Within HSE06, Si4CGe3 (Cm) is found to have a conventional cell volume of 291.2 Å³ and a number of formula units Z of 2. Within r2SCAN+U, Li2FeS2O8 (P-3) is found to have a conventional cell volume of 150.5 Å³ and a number of formula units Z of 1. Co2NbTaSi2 (P-4m2) was studied in LDA, where its conventional cell volume equals 85.10 Å³ and its number of formula units Z equals 1. Within SCAN, PdFe3C (Pm-3m) is found to have a conventional cell volume (Z = 1) of 57.29 Å³. CdMg (Pm-3m) was studied in PET-OMat-S (machine-learned potential), where its conventional cell volume equals 43.40 Å³, its number of atoms in the cell equals 2 and its volume per atom equals 21.70 Å³. Bi4Pb3Pd3 (R-3) was studied in r2SCAN+rVV10, where its conventional cell volume (hexagonal axes, Z = 6) equals 1589 Å³. Within PBEsol, TiPb2O4 (I4/mmm) is found to have a conventional cell volume (14 atoms) of 193.5 Å³. Within r2SCAN, InAuCu (Imma) is found to have a conventional cell volume (12 atoms) of 229.2 Å³.